With r²SCAN, we obtain for NiPdSi2 (P21/m) (at 600 K) a cutoff frequency for 50% of the phonon heat transport of 68 1/cm and a cutoff frequency for 90% of the phonon heat transport of 153 1/cm. Calculations on electrons in YCuOSe (P4/nmm) with r2SCAN + SOC yield a (S²σ/τ)_max at T = 600 K of 22 ×10¹⁰ W/(m K² s) and a (S²σ/τ)_max at T = 900 K of 48 ×10¹⁰ W/(m K² s). With DD-RSH-CAM, we obtain for the F_S defect in trigonal P2Pd3S8 (No. 164) (2d site at (1/3, 2/3, 0.6)) a donor level (+1/0) above E_v of 2.16 eV, a donor ionization energy (+1/0) of 1.10 eV, an acceptor ionization energy (0/-1) of 2.72 eV and an acceptor level (0/-1) below E_c of 0.53 eV. Calculations on monoclinic AgAlSSe (No. 9) with r²SCAN yield a mean high-frequency relative permittivity of 5.682 and a zero-frequency electronic refractive index (directional average) of 2.384.